compound, symmetry, method, result
trigonal IrPt2Al2, "P-3m1, no. 164", PET-OMAD-S (machine-learned potential), conventional cell volume 75.04 Å³; number of atoms in the cell 5
tetragonal Mg4Sb2O, "I4/mmm, no. 139", HSE, volume of the conventional unit cell 268.3 Å³; number of formula units Z 2; volume per atom 19.16 Å³
orthorhombic La3SbO7, "Cmcm, no. 63", r2SCANh, unit cell volume (44 atoms) 657.4 Å³; volume per atom 14.94 Å³
NpFe4Al8, I4/mmm, r²SCAN, conventional cell volume 381.9 Å³; number of formula units Z 2